First-principles data

Q: What does r2SCAN give for InPd$_5$ (Cmmm) (remark: without LO-TO splitting)?
A: The top zone-centre optical mode is 202 cm⁻¹.

Q: What does r²SCAN+rVV10 give for C$_{22}$H$_{24}$O$_6$S$_2$ (P$\bar{1}$)?
A: The C$_{11}$ is 20.4 GPa, the C$_{12}$ is 10.6 GPa, the C$_{13}$ is 8.1 GPa, the C$_{22}$ is 21.6 GPa, the C$_{23}$ is 12.3 GPa and the C$_{33}$ is 24.2 GPa.